DFT results

* YSiBO5 (space group P31): r2SCAN meta-GGA clamped-ion dielectric permittivity ε(∞) 3.20, ionic permittivity 8.13, optical index n 1.79, n_max − n_min 0.018, reflectance R (hν < Eg) 0.080, electronic part of the polarisability (αel) 8.46 Å³ per formula unit
* InPt₆Sc₁₂ (space group Im-3): r2SCAN meta-GGA spin contribution to the total magnetic moment with SOC 1.33 μB per formula unit